{"formula": "NaBa3Ir2O9", "sg": "P63/mmc", "xc": "r2SCAN", "effective mass of electrons [mₑ]": 10.00}